Calculated properties

1. AgAuO2 in Pmna: DFT-r2SCAN nearest neighbours (Au–O) 2.01 Å, nearest neighbours (Ag–O) 2.33 Å
2. SnNi₂Tb₆ in Immm, No. 71: DFT-r2SCAN nearest neighbours (Ni–Ni) 2.51 Å, nearest neighbours (Tb–Ni) 2.70 Å, nearest neighbours (Tb–Sn) 3.07 Å
3. PaHoS₄ in P2/m, No. 10: r²SCAN+rVV10 nearest neighbours (Pa–S) 2.60 Å, nearest neighbours (Ho–S) 2.72 Å
4. La6In2N in Fm-3m: DFT-r2SCAN nearest neighbours (La–N) 2.51 Å, nearest neighbours (La–In) 3.64 Å